LiCdPO4 in Pna21
functional: r2SCAN meta-GGA
mean force-constant self-term for Li: 48 N/m
mean force-constant self-term for Cd: 148 N/m
mean force-constant self-term for P: 992 N/m
mean force-constant self-term for O: 321 N/m

C$_4$H$_{12}$Cl$_2$FeO$_4$ in #14
functional: r2SCAN+rVV10
mean force-constant self-term for Fe: 148 N/m
mean force-constant self-term for H: 239 N/m
mean force-constant self-term for C: 820 N/m
mean force-constant self-term for O: 500 N/m
mean force-constant self-term for Cl: 57 N/m

Mg$_2$Na$_2$P$_3$O$_9$N in #198
functional: r2SCAN meta-GGA
mean force-constant self-term for Na: 42 N/m
mean force-constant self-term for Mg: 181 N/m
mean force-constant self-term for P: 1002 N/m
mean force-constant self-term for O: 363 N/m
mean force-constant self-term for N: 433 N/m

Al$_{16}$Pd$_7$Ti$_6$ in #225
functional: r2SCAN meta-GGA
mean force-constant self-term for Ti: 114 N/m
mean force-constant self-term for Pd: 157 N/m
mean force-constant self-term for Al: 141 N/m

ScMoO4 in Pbcn
functional: r2SCAN+U
mean force-constant self-term for Sc: 202 N/m
mean force-constant self-term for Mo: 492 N/m
mean force-constant self-term for O: 205 N/m

GaScCaS$_4$ in #74
functional: r2SCAN meta-GGA
mean force-constant self-term for Ca: 123 N/m
mean force-constant self-term for Sc: 120 N/m
mean force-constant self-term for Ga: 144 N/m
mean force-constant self-term for S: 116 N/m

Zn2SiO4-V in Imma
functional: r2SCAN meta-GGA
mean force-constant self-term for Zn: 147 N/m
mean force-constant self-term for Si: 661 N/m
mean force-constant self-term for O: 266 N/m

GaEu$_3$O$_6$ in #36
functional: r2SCAN meta-GGA
mean force-constant self-term for Eu: 212 N/m
mean force-constant self-term for Ga: 347 N/m
mean force-constant self-term for O: 162 N/m